1. Cs2FI [P4/mbm]: DFT-PBEsol volume of the unit cell 313.7 Å³, number of formula units Z 2
2. Cr-Pd-Ag compound CrPd2Ag [P4/mmm]: DFT-r2SCAN unit cell volume (4 atoms) 61.68 Å³
3. Co-Ru compound CoRu3 [C2/m]: DFT-PBEsol unit cell volume (8 atoms) 100.9 Å³, volume per atom 12.61 Å³
4. Ti2Si3C5 [P3m1]: DFT (LDA) conventional cell volume (10 atoms) 110.2 Å³
5. Co3Ag3O4 (cobalt silver oxide) [R-3m]: DFT-PBEsol (remark: not the ground state; doubtful) cell volume (hexagonal axes) 411.0 Å³, number of atoms in the cell 30
6. NaAl2TaO6 [R-3]: DFT-PBEsol unit-cell volume (hexagonal axes, Z = 3) 329.9 Å³, volume per atom 11.00 Å³
7. SnGe (tin germanide) [I-4m2]: GFN1-xTB (tight binding) volume of the conventional unit cell 80.04 Å³, number of formula units Z 2
8. MgH2 [Pn-3m]: DFT-r2SCAN unit-cell volume (Z = 2) 74.40 Å³